Calculated properties

| Formula | Space group | Functional | Result |
|---|---|---|---|
| La2Au4AgPb | R-3m | DFT (PBE) | volume of the conventional unit cell (hexagonal axes, 24 atoms) 573.6 Å³ |
| MnNi3Ge | P4/nmm | DFT (PBE) | unit cell volume (10 atoms) 128.9 Å³ |
| GeSbBr8 | P-1 | r²SCAN+rVV10 | unit cell volume (Z = 2) 683.4 Å³ |
| NiAgCu3 | R3m | DFT (r2SCAN) | cell volume (hexagonal axes) 187.6 Å³; number of formula units Z 3 |
| Cu3Mg2O5 | Cmmm | r²SCAN+U | cell volume V 204.4 Å³; number of formula units Z 2 |
| Cd3SbClI2 | Pm | hybrid DFT (HSE06) | volume of the unit cell (7 atoms) 276.0 Å³ |
| SrCuSn2Si | I4mm | MS1 | unit cell volume (Z = 2) 229.1 Å³ |
| BiAuS2 | C2/c | DFT (r2SCAN) | volume of the unit cell (32 atoms) 891.2 Å³; volume per atom 27.85 Å³ |
| LiBaP | P63/mmc | DFT (r2SCAN) | conventional cell volume (6 atoms) 153.6 Å³ |
| LuNiSi | I41md | hybrid DFT (HSE06) | unit cell volume 207.0 Å³; number of formula units Z 4 |
| Ti4CrAlN2 | P-6m2 | MACE-MPA-0 (machine-learned potential) | unit cell volume 102.8 Å³; number of formula units Z 1; volume per atom 12.85 Å³ |
| Zn2GaO3(NO3) | P-62m | r²SCAN+rVV10 | volume of the conventional unit cell (10 atoms) 150.3 Å³ |
| LuYAl2O6 | Pmn21 | DFT (r2SCAN) | volume of the unit cell (Z = 2) 201.0 Å³ |
| KPt2 | Fd-3m | DFT (r2SCAN) | unit cell volume (Z = 8) 465.1 Å³ |
| BeGa2S4 | I-4 | DFT (r2SCAN) | volume of the conventional unit cell (14 atoms) 268.7 Å³ |
| CuAl7 | C2/m | PET-OMat-S (machine-learned potential) | volume of the unit cell (Z = 2) 251.7 Å³ |